{"formula": "CaHfGe2O7", "sg": "C2", "xc": "r²SCAN", "density ρ [g cm⁻³]": 5.40}
{"formula": "RuAgPO5", "sg": "I4/mmm, no. 139", "xc": "r²SCAN+rVV10", "density ρ [g cm⁻³]": 6.11, "energy relative to competing phases [meV per atom]": 205, "crystal binding energy relative to isolated atoms [eV per atom]": 4.80}
{"formula": "β-zirconium", "sg": "Im-3m, no. 229", "case": "non-spin-polarized", "xc": "r²SCAN", "density ρ [g cm⁻³]": 6.61, "crystal binding energy relative to isolated atoms [eV per atom]": 5.56, "electronic density of states at the Fermi level N(EF) [per eV per atom]": 1.687, "observed": "Zr (P63/mmc): cohesive energy 609 kJ/mol (atomisation enthalpy); Zr (β, bcc, Im-3m): density 6.44 g/cm³ (high-temperature phase)"}
{"formula": "V2Se", "sg": "C2/m, no. 12", "xc": "r²SCAN", "density ρ [g cm⁻³]": 6.29}
{"formula": "CuRbTeS3", "sg": "Pmn2_1, no. 31", "xc": "r²SCAN+rVV10", "density ρ [g cm⁻³]": 3.90, "energy relative to competing phases [meV per atom]": 25, "crystal binding energy relative to isolated atoms [eV per atom]": 3.30}
{"formula": "Cs3ErO3", "sg": "C2/m", "xc": "r²SCAN+rVV10", "density ρ [g cm⁻³]": 5.63, "energy relative to competing phases [meV per atom]": 35}
{"formula": "YIrB2O6", "sg": "R-3, no. 148", "xc": "HSE", "density ρ [g cm⁻³]": 6.32, "energy relative to competing phases [meV per atom]": 48}
{"formula": "TiO2–ZrO2–HfO2 glass (49 mol% TiO2, 37 mol% ZrO2, 14 mol% HfO2)", "xc": "r²SCAN+rVV10", "remark": "a learned potential made the glass", "density ρ [g cm⁻³]": 5.453, "Young's modulus [GPa]": 132.759, "cation coordination number (mean)": 6.200, "average nearest-neighbor bond length [Å]": 2.050, "formation energy [eV per atom]": -3.496}
{"formula": "Mn4RhS8", "sg": "R3m", "xc": "r²SCAN", "density ρ [g cm⁻³]": 3.94, "energy relative to competing phases [meV per atom]": 33, "crystal binding energy relative to isolated atoms [eV per atom]": 4.04, "electronic density of states at the Fermi level N(EF) [per eV per atom]": 0.30}
{"formula": "AsS3", "sg": "R-3c", "xc": "r²SCAN+rVV10", "density ρ [g cm⁻³]": 2.58, "energy relative to competing phases [meV per atom]": 68, "crystal binding energy relative to isolated atoms [eV per atom]": 3.11}
{"formula": "Ta2Cr3Mn", "sg": "R-3m", "xc": "r²SCAN", "density ρ [g cm⁻³]": 11.79, "mean distance to the closest neighbouring atom [Å]": 2.556, "lattice constant a [Å]": 4.827, "unit-cell parameter c [Å]": 11.99, "average of the 6 shortest interatomic distances from the Cr site [Å]": 2.421}
{"formula": "glassy Fe62Cr20B18 (at.%)", "xc": "r²SCAN", "remark": "a learned potential made the glass", "density ρ [g cm⁻³]": 7.134, "average number of nearest neighbors per atom": 12.32, "average nearest-neighbor bond length [Å]": 2.509, "formation energy [eV per atom]": 0.134}
{"formula": "L12 TiCo3", "sg": "Pm-3m", "xc": "r²SCAN", "density ρ [g cm⁻³]": 8.08, "crystal binding energy relative to isolated atoms [eV per atom]": 4.88, "electronic density of states at the Fermi level N(EF) [per eV per atom]": 0.85}
{"formula": "GaYSi", "sg": "Cmcm, no. 63", "xc": "r²SCAN", "density ρ [g cm⁻³]": 5.27, "energy relative to competing phases [meV per atom]": 130, "crystal binding energy relative to isolated atoms [eV per atom]": 4.48, "electronic density of states at the Fermi level N(EF) [per eV per atom]": 0.30}
{"formula": "amorphous Hf57Al43 oxynitride with 18% N", "xc": "r²SCAN+rVV10", "remark": "a learned potential made the glass", "density ρ [g cm⁻³]": 7.36}
{"formula": "ZrTi5MoN7", "sg": "R3m, no. 160", "xc": "GGA-PBEsol", "density ρ [g cm⁻³]": 6.406, "mean distance to the closest neighbouring atom [Å]": 2.119, "lattice constant a [Å]": 3.011, "unit-cell parameter c [Å]": 51.97, "average of the 6 shortest interatomic distances from the Mo site [Å]": 2.159}
{"formula": "amorphous Mo77Si23", "xc": "r²SCAN", "remark": "a learned potential made the glass", "density ρ [g cm⁻³]": 8.78}
{"formula": "AuRb2Cs2IBr2", "sg": "Cmmm, no. 65", "xc": "r²SCAN", "density ρ [g cm⁻³]": 3.989, "mean distance to the closest neighbouring atom [Å]": 3.585, "lattice constant a [Å]": 10.29, "cell length b [Å]": 14.50, "unit-cell parameter c [Å]": 5.139, "average distance between Br and its 6 nearest neighbours [Å]": 3.633}
{"formula": "NbGaO3", "sg": "Fd-3m, no. 227", "xc": "r²SCAN", "density ρ [g cm⁻³]": 4.86, "energy relative to competing phases [meV per atom]": 218, "crystal binding energy relative to isolated atoms [eV per atom]": 5.72}
{"formula": "La2MnIrN4", "sg": "P4/mmm", "xc": "r²SCAN", "density ρ [g cm⁻³]": 8.18, "energy relative to competing phases [meV per atom]": 107, "crystal binding energy relative to isolated atoms [eV per atom]": 5.58, "electronic density of states at the Fermi level N(EF) [per eV per atom]": 0.28}
{"formula": "Zr2Sc3N4", "sg": "C2/m, no. 12", "xc": "r²SCAN", "density ρ [g cm⁻³]": 5.27, "energy relative to competing phases [meV per atom]": 65, "crystal binding energy relative to isolated atoms [eV per atom]": 6.60, "electronic density of states at the Fermi level N(EF) [per eV per atom]": 0.29}
{"formula": "ZrO2-HfO2 glass (molar ratio 57:43)", "xc": "r²SCAN+rVV10", "remark": "a learned potential made the glass", "density ρ [g cm⁻³]": 7.27}
{"formula": "ZnBa2F6", "sg": "I4/mmm, no. 139", "xc": "r²SCAN", "density ρ [g cm⁻³]": 5.56, "energy relative to competing phases [meV per atom]": 4, "crystal binding energy relative to isolated atoms [eV per atom]": 4.87}
{"formula": "SnO2–Ga2O3–ZnO glass (75 mol% SnO2, 19 mol% Ga2O3, 6 mol% ZnO)", "xc": "r²SCAN+rVV10", "remark": "a learned potential made the glass", "density ρ [g cm⁻³]": 6.266, "Young's modulus [GPa]": 133.829, "cation coordination number (mean)": 5.491, "average nearest-neighbor bond length [Å]": 2.022, "formation energy [eV per atom]": -1.811}